Task: estimate the r²SCAN result for LiBaGaAs₂ in C2/m.
Answer: volume of the conventional unit cell (20 atoms) 483.4 Å³

Q: What does r2SCAN+rVV10 give for BaMg2Te3 in Cmcm?
A: The cell volume V is 759.6 Å³, the number of atoms in the cell is 24 and the volume per atom is 31.65 Å³.

Q: What does r²SCAN give for Sc₃Hf₂Si₄ in P4₁2₁2?
A: The unit cell volume (Z = 4) is 664.2 Å³ and the volume per atom is 18.45 Å³.

Task: estimate the r²SCAN result for DyO(OH) in P21/m.
Answer: cell volume 87.92 Å³ and number of formula units Z 2

Task: estimate the PBEsol result for Na₂SnTe₃ in Cmc2₁.
Answer: volume of the conventional unit cell 920.1 Å³, number of atoms in the cell 24 and volume per atom 38.34 Å³

Q: What does r²SCAN give for SrCuZnF7 in P21/c?
A: The volume of the conventional unit cell is 487.6 Å³ and the number of atoms in the cell is 40.

Q: What does r2SCAN+rVV10 give for NaCuPuTeSe₂ in P2₁/m?
A: The conventional cell volume (12 atoms) is 309.1 Å³.

Task: estimate the rVV10 result for Sn₂S₃Se in C2/m.
Answer: unit-cell volume 599.2 Å³, number of formula units Z 4 and volume per atom 24.97 Å³

Task: estimate the r2SCAN+rVV10 result for InHfF5 in Immm.
Answer: unit cell volume 229.5 Å³, number of atoms in the cell 14 and volume per atom 16.39 Å³

Task: estimate the MACE-MPA-0 (machine-learned potential) result for LaCdGa3 in F222.
Answer: volume of the conventional unit cell (20 atoms) 438.0 Å³

Q: What does r2SCAN+rVV10 give for B₃ON₂F in P2₁?
A: The unit-cell volume (28 atoms) is 285.3 Å³.

Task: estimate the r2SCAN+SOC result for ZnTiAg2 in Fm-3m.
Answer: unit cell volume 257.0 Å³ and number of atoms in the cell 16

Q: What does MACE-MPA-0 (machine-learned potential) give for GaAl₂Sb₃ in P3m1?
A: The cell volume (6 atoms) is 179.3 Å³.

Q: What does HSE06 give for V₇Ir in Im-3m?
A: The unit cell volume is 208.0 Å³, the number of formula units Z is 2 and the volume per atom is 13.00 Å³.

Q: What does PET-MAD-S 1.6 (machine-learned potential) give for ruthenium monoaluminide in P2₁3?
A: The volume of the unit cell is 110.8 Å³ and the number of formula units Z is 4.

Q: What does PBE give for Pd₃Sn₇Sb₂ in P3m1?
A: The unit cell volume (Z = 1) is 303.0 Å³.